Computed values

| compound | symmetry | case | functional | remark | result |
|---|---|---|---|---|---|
| CuNi3O6 | Cmmm, #65 | - | HSE06 | - | calculated spin-resolved band gap (one channel) 1.87 eV |
| FeNiP | P-62m | +1.8% shear strain between [11-20] and [0001] | PBEsol | - | softest optical mode frequency at q = 0 (negative if unstable) 117.6 cm⁻¹ |
| HfSSe | P3m1 | - | HSE06+D3(BJ) | - | calculated min. direct gap 1.777 eV |
| PtAu2Sn4(20-1) surface | C2/m, #12 | - | r²SCAN+rVV10 | - | workfunction 4.44 eV |
| Y2Zn2Cd | P4/mbm, #127 | - | PET-OMAD-S (machine-learned potential) | - | heat of formation -0.38 eV/atom |
| Ir2Si(010) on Cu(100) | - | - | r²SCAN+rVV10 | - | work of separation 4.18 J/m2; shortest distance across the interface 2.48 Å; contact potential difference Φ(Ir2Si) − Φ(Cu) 0.687 eV |
| La2AsSe | I41/amd, #141 | - | PET-OMAD-S (machine-learned potential) | - | softest optical mode frequency at q = 0 (negative if unstable) 52.32 cm⁻¹ |
| BiCr2TiO8 | Cmmm, #65 | - | r²SCAN+U | has imaginary modes | most imaginary phonon frequency -388 cm⁻¹ |
| In2Al2NSb3 | Pmm2, #25 | - | HSE06 | - | density of electronic states g(E) within roughly 0.2 eV on either side of the Fermi level 0.099 states/eV per atom |
| Y4CN | Imma | - | r2SCAN | - | CIELAB lightness 69; a* value -5; CIELAB b* (+ yellow, − blue) 22; colour coordinate C* (CIELAB) 22 |
| Mg2YPd3 | P4/mmm, #123 | La(Y) center, 1/4 substitution | r2SCAN | - | density of electronic states g(E) within roughly 0.4 eV on either side of the Fermi level 0.424 states/eV per atom |
| ordered ZnSe0.5S0.5 | R3m, #160 | conduction electrons | r²SCAN+SOC | - | absolute Seebeck coefficient S(T = 300 K) at doping level N = 1e+18 cm⁻³ -266 uV/K; absolute Seebeck coefficient S(T = 300 K) at doping level N = 1e+19 cm⁻³ -102 uV/K; absolute Seebeck coefficient S(T = 300 K) at doping level N = 1e+20 cm⁻³ -27 uV/K |